{"formula": "AlSi₂Zr₆", "sg": "No. 189", "xc": "r2SCAN-L", "E_form [eV atom⁻¹]": -0.54}
{"formula": "CdFeO₄Sn", "sg": "No. 74", "xc": "r2SCAN+U", "Fermi-level density of states [per eV per atom]": 0.042}
{"formula": "Cu5FeAl2Cr2O10", "sg": "C2/m", "xc": "r2SCAN+U", "calculated lowest direct bandgap [eV]": 1.46}
{"formula": "Ba₅Br₃P₅", "sg": "No. 12", "xc": "r2SCAN+rVV10", "average QTAIM atomic volume of Ba [Å³]": 28.2, "average QTAIM atomic volume of P [Å³]": 30.6, "average QTAIM atomic volume of Br [Å³]": 42.7}
{"formula": "K₂O₆OsRu", "sg": "No. 166", "xc": "GGA-PBEsol", "remark": "doubtful", "V/N [Å^3/atom]": 11.6}
{"formula": "zircon-type hafnium silicate", "case": "oxygen divacancy (V_O–V_O)", "xc": "HSE", "(0/2−) charge transition level above the VBM [eV]": 6.12, "(0/2−) charge transition level below the CBM [eV]": 1.12, "(2−/3−) charge transition level above the VBM [eV]": 6.59, "(2−/3−) charge transition level below the CBM [eV]": 0.65, "(3−/4−) charge transition level above the VBM [eV]": 6.85, "(3−/4−) charge transition level below the CBM [eV]": 0.39}
{"formula": "CrHf₂N₆Nb₃", "sg": "No. 156", "xc": "GGA-PBEsol", "V/N [Å^3/atom]": 10.4}
{"formula": "tetragonal CuGaSe₂(110) on perovskite GdGaO₃(001)", "xc": "r2SCAN+rVV10", "work of separation [J m-2]": 1.23, "shortest interatomic distance across the interface [Å]": 1.91, "interface dipole potential step ΔV [eV]": 0.83}
{"formula": "GeRh₆Zn₅", "sg": "No. 65", "xc": "r²SCAN", "elastic constant C11 [GPa]": 333, "elastic constant C12 [GPa]": 116, "elastic constant C13 [GPa]": 155, "elastic constant C22 [GPa]": 331, "elastic constant C23 [GPa]": 155, "elastic constant C33 [GPa]": 291}
{"formula": "FeSc₂Si₂", "sg": "No. 12", "xc": "HSE", "calculated band gap [eV]": 0.00}
{"formula": "tetragonal SnO(001) on monoclinic Sb₂AsS₂(20-1)", "xc": "r2SCAN+rVV10", "work of separation [J m-2]": 0.33, "shortest interatomic distance across the interface [Å]": 3.34, "interface dipole potential step ΔV [eV]": -0.27}
{"formula": "CrN₄Zn₃", "sg": "No. 31", "xc": "r²SCAN", "powder SHG coefficient [pm/V]": 26.2, "max. d_SHG (all polarizations parallel) [pm/V]": 45.0, "Miller's delta [pm/V]": 0.056}